Simulation summary

PET-OMat, harmonic, at constant volume, on a structure that the potential relaxed and DFT didn't gives SrLa2MnO6 (P21/c) a harmonic heat capacity at 298 K by a learned potential of 208 J/(mol K). PET-MAD, harmonic, at constant volume, on a structure that the potential relaxed and DFT didn't predicts that orthorhombic MgScSbO5 (Cmc21, #36) has a harmonic heat capacity at 298 K by a learned potential of 147.2 J/(mol K). PET-MAD, harmonic, at constant volume, on a structure that the potential relaxed and DFT didn't predicts that orthorhombic HfAl3Si (Pmmn, #59) has a harmonic heat capacity at 298 K by a learned potential of 111.0 J/(mol K). PET-MAD, harmonic, at constant volume, on a structure that the potential relaxed and DFT didn't gives In2SnO4 (P21/c) a harmonic heat capacity at 298 K by a learned potential of 141.4 J/(mol K). PET-MAD, harmonic, at constant volume, on a structure that the potential relaxed and DFT didn't predicts that orthorhombic Cd2Zn3O5 (Cmc21, #36) has a harmonic heat capacity at 298 K by a learned potential of 208 J/(mol K). PET-MAD, harmonic, at constant volume, on a structure that the potential relaxed and DFT didn't gives monoclinic Rh2RuTe6 (C2/m, #12) a harmonic heat capacity at 298 K by a learned potential of 215.1 J/(mol K). a learned potential, harmonic, at constant volume, without any electrons' part, on a structure that the potential relaxed and DFT didn't gives johachidolite CaAlB3O7 a harmonic heat capacity at 298 K by a learned potential of 161 J/(mol K). a learned potential, harmonic, at constant volume, without any electrons' part, on a structure that the potential relaxed and DFT didn't predicts that GdAlO3 (R-3c) has a harmonic heat capacity at 298 K by a learned potential of 90.5 J/(mol K). PET-MAD, harmonic, at constant volume, on a structure that the potential relaxed and DFT didn't gives monoclinic Ni3RuSb3 (P21, #4) a harmonic heat capacity at 298 K by a learned potential of 166.6 J/(mol K). a learned potential, harmonic, at constant volume, without any electrons' part, on a structure that the potential relaxed and DFT didn't gives tetragonal Ag2InAlSe4 (I-4, #82) a harmonic heat capacity at 298 K by a learned potential of 187.2 J/(mol K). a learned potential, harmonic, at constant volume, without any electrons' part, on a structure that the potential relaxed and DFT didn't gives Lu3AlO6 (R-3) a harmonic heat capacity at 298 K by a learned potential of 190 J/(mol K). a learned potential, harmonic, at constant volume, without any electrons' part, on a structure that the potential relaxed and DFT didn't gives trigonal Sr5Cd12SnAs12 (P-31m, #162) (element: Sn) a harmonic heat capacity at 298 K by a learned potential of 726 J/(mol K). PET-MAD, harmonic, at constant volume, on a structure that the potential relaxed and DFT didn't gives YHfGe2N5 (Pnma) a harmonic heat capacity at 298 K by a learned potential of 162.0 J/(mol K). a learned potential, harmonic, at constant volume, on a structure that the potential relaxed and DFT didn't gives rhombohedral Ru2Be17 (R-3m, #166) a harmonic heat capacity at 298 K by a learned potential of 300 J/(mol K). PET-OMat, harmonic, at constant volume, on a structure that the potential relaxed and DFT didn't gives TiCu3Au2 (I4/mmm) a harmonic heat capacity at 298 K by a learned potential of 142.8 J/(mol K). a learned potential, harmonic, at constant volume, without any electrons' part, on a structure that the potential relaxed and DFT didn't predicts that tetragonal LuCo2Si2 (I4/mmm, #139) has a harmonic heat capacity at 298 K by a learned potential of 107.5 J/(mol K). a learned potential, harmonic, at constant volume, without any electrons' part, on a structure that the potential relaxed and DFT didn't predicts that monoclinic CuNb2O6 (P21/c, #14) (element: Cu) has a harmonic heat capacity at 298 K by a learned potential of 169.2 J/(mol K). a learned potential, harmonic, at constant volume, without any electrons' part, on a structure that the potential relaxed and DFT didn't gives tetragonal K2Ga3 (I4/mmm, #139) a harmonic heat capacity at 298 K by a learned potential of 121.0 J/(mol K). a learned potential, harmonic, at constant volume, without any electrons' part, on a structure that the potential relaxed and DFT didn't gives rhombohedral SrSb2Se4 (R-3m, #166) a harmonic heat capacity at 298 K by a learned potential of 170.1 J/(mol K). PET-MAD, harmonic, at constant volume, on a structure that the potential relaxed and DFT didn't predicts that monoclinic Ru2Cu3 (P2/m, #10) has a harmonic heat capacity at 298 K by a learned potential of 117.5 J/(mol K). a learned potential, harmonic, at constant volume, without any electrons' part, on a structure that the potential relaxed and DFT didn't gives Ce3SbAs2 (Immm) (element: Sb) a harmonic heat capacity at 298 K by a learned potential of 145.2 J/(mol K). PET-MAD, harmonic, at constant volume, on a structure that the potential relaxed and DFT didn't gives orthorhombic TaW2N5 (Pbca, #61) a harmonic heat capacity at 298 K by a learned potential of 135.2 J/(mol K). PET-MAD, harmonic, at constant volume, on a structure that the potential relaxed and DFT didn't predicts that orthorhombic Zn3PtO5 (Pbam, #55) has a harmonic heat capacity at 298 K by a learned potential of 174.6 J/(mol K). a learned potential, harmonic, at constant volume, without any electrons' part, on a structure that the potential relaxed and DFT didn't gives Bi2O3 (P3) a harmonic heat capacity at 298 K by a learned potential of 106.5 J/(mol K). As measured, Bi2O3 (P21/c) has a heat capacity of 27.2 cal/(mol K) (298 K). PET-MAD, harmonic, at constant volume, on a structure that the potential relaxed and DFT didn't gives rhombohedral CuZr2N3 (R-3m, #166) a harmonic heat capacity at 298 K by a learned potential of 114.6 J/(mol K). PET-OMat, harmonic, at constant volume, on a structure that the potential relaxed and DFT didn't gives hexagonal Co2RhSb3 (P63/mmc, #194) a harmonic heat capacity at 298 K by a learned potential of 142.8 J/(mol K). PET-MAD, harmonic, at constant volume, on a structure that the potential relaxed and DFT didn't gives orthorhombic Te2S (Pmc21, #26) a harmonic heat capacity at 298 K by a learned potential of 72.0 J/(mol K). a learned potential, harmonic, at constant volume, without any electrons' part, on a structure that the potential relaxed and DFT didn't predicts that tetragonal TiWO5 (P4/n, #85) has a harmonic heat capacity at 298 K by a learned potential of 128.1 J/(mol K). PET-OMat, harmonic, at constant volume, on a structure that the potential relaxed and DFT didn't gives rhombohedral CaFeIn3O4 (R-3m, #166) a harmonic heat capacity at 298 K by a learned potential of 196.2 J/(mol K). a learned potential, harmonic, at constant volume, on a structure that the potential relaxed and DFT didn't predicts that MgZn3O4 (Pmn21) has a harmonic heat capacity at 298 K by a learned potential of 152.8 J/(mol K). a learned potential, harmonic, at constant volume, without any electrons' part, on a structure that the potential relaxed and DFT didn't predicts that orthorhombic Hf2Al3 (Fdd2, #43) has a harmonic heat capacity at 298 K by a learned potential of 112.5 J/(mol K). a learned potential, harmonic, at constant volume, on a structure that the potential relaxed and DFT didn't predicts that orthorhombic Sc2Mo3GeSi3 (Pnma, #62) (element: Ge) has a harmonic heat capacity at 298 K by a learned potential of 195.3 J/(mol K).